DFT results

Q: What does DFT (r2SCAN) give for KMnW2O8 (C2/c)?
A: The cell volume V (48 atoms) is 795.4 Å³.

Q: What does rVV10 give for 1T-NbSe2 (P-3m1)?
A: The volume of the unit cell is 68.06 Å³ and the number of atoms in the cell is 3.